## triclinic AuSO4 (P-1)
hybrid DFT (HSE06) results
calculated band gap: 1.20 eV

## Y2Hf2N3 (R-3m)
DFT (r2SCAN) results
density: 9.14 g/cm³
energy above competing phases: 123 meV/atom
cohesive energy: 6.64 eV/atom
states at Fermi level: 0.49 per eV per atom

## Mg2PdGa8 (Cmmm)
BEEF-vdW results
density of states within about 0.4 eV of the Fermi level: 0.362 states/eV per atom

## (201) tetragonal Ti2Co2In surface (P4/mbm)
DFT (r2SCAN) results
surface energy: 1.79 J/m2

## P63/mmc Dy(0001) on R-3m Bi2Se3(0001)
r²SCAN+rVV10 results
remark: this method failed a lab check: work of separation
work of separation: 2.29 J/m²

## (110) orthorhombic HfTiN surface (Cmmm), terminated by Ti over N
DFT (r2SCAN) results
work function: 3.20 eV

## rhombohedral Na3Ag3Sb2 (R-3m)
DFT (r2SCAN) results
remark: doubtful
mean electron mass: 0.19 m_e

## orthorhombic CoNi (Pmma)
DFT (r2SCAN) results
states at the Fermi level per eV per atom of its element (Co 3d): 0.50
states at the Fermi level per eV per atom of its element (Ni 3d): 0.41

## tetragonal Mg2Ru2As (P4/mbm)
DFT (r2SCAN) results
quadrupole coupling size (Ru): 19.7 MHz
highest NQR line (Ru): 5.74 MHz
field gradient Vzz (As): 23.6 ×10²¹ V/m²
field gradient's asymmetry (As): 0.00
quadrupole coupling size (As): 178 MHz
highest NQR line (As): 88.9 MHz

## monoclinic AgAuTe4 (P2/c), conduction electrons
HSE06+SOC results
highest power factor over relaxation time (300 K): 11 ×10¹⁰ W/(m K² s)
highest power factor over relaxation time (600 K): 34 ×10¹⁰ W/(m K² s)
highest power factor over relaxation time (900 K): 57 ×10¹⁰ W/(m K² s)

## AlB2-type MnB2
vdW-DF2 results
longitudinal speed of sound: 8.51 km/s
transverse speed of sound: 5.08 km/s
Debye temperature: 818 K
experiment: Debye temperature 630 K (calorimetric, low-temperature heat capacity)

## monoclinic Hg2SIBr (C2/m)
r²SCAN+SOC results
valence spin splitting: 0.00 meV
valence spin splitting coefficient α: 0.00 eV Å
conduction spin splitting: 0.00 meV
conduction spin splitting coefficient α: 0.00 eV Å

## TiRu2Ge (Fm-3m), +1.8% shear strain between [110] and [001]
DFT (r2SCAN) results
lowest optical phonon at the zone centre (negative if imaginary): 197.9 cm⁻¹

## amorphous O45.45Si36.36N18.18, Ta at the Si position, mean over sites
hybrid DFT (HSE06) results
remark: this method missed its lab check in oxides; a learned potential made the glass; HSE06 spreads holes too much in silica
vertical level above valence band (charge +1 to 0): 4.32 eV
vertical level below conduction band (charge +1 to 0): 1.14 eV
vertical level above valence band (charge 0 to +1): 1.77 eV
vertical level below conduction band (charge 0 to +1): 3.68 eV
vertical level above valence band (charge -1 to 0): 1.21 eV
vertical level below conduction band (charge -1 to 0): 4.24 eV

## tetragonal Zr4NbC5 (I4/mmm)
DFT (r2SCAN) results
field gradient Vzz (Nb): -9.23 ×10²¹ V/m²
field gradient's asymmetry (Nb): 0.00
quadrupole coupling size (Nb): 71.4 MHz
highest NQR line (Nb): 11.9 MHz

## hexagonal CaCuAs (P63/mmc), La at the Ca position, in the growth that favours it most
r²SCAN with HSE06 band edges results
formation energy with Fermi level in mid gap: 1.00 eV